First-principles data

With r2SCAN+rVV10 with HSE06 band edges, we obtain for Cu2ZrTe3 (C2/m) a p-type pinning energy E_pin(p) − E_VBM of -0.68 eV and a depth of the n-type pinning level below E_C of -0.02 eV.